Computed values

According to r²SCAN+rVV10, Cs3GaP2 (space group P21/c) has a phosphorus 3p band centre (filled states only, valence band top at zero) of -1.32 eV. According to r²SCAN+rVV10, Ba<sub>3</sub>InSe<sub>4</sub>Cl (space group I4/mcm) has a selenium 4p band centre (filled states only, valence band top at zero) of -1.27 eV, a 3p orbital population per Cl atom (occupied states) of 5.8 and a chlorine 3p band centre (filled states only, valence band top at zero) of -2.97 eV. At the r2SCAN level, AgCuHfSe3 (space group Cmcm) shows a selenium 4p band centre (filled states only, valence band top at zero) of -3.53 eV. According to r²SCAN+rVV10, GeIr<sub>2</sub>Se<sub>5</sub> (space group P2/m) has a selenium 4p band centre (filled states only, valence band top at zero) of -3.64 eV.